DFT results

* Pd4Sr2Ge3Sb in P-4m2: r²SCAN shear modulus 27.9 GPa, Young's modulus E 75.8 GPa, Poisson's ratio 0.36, density 7.54 g/cm3, bulk modulus 89.9 GPa, universal elastic anisotropy (A_U) 0.61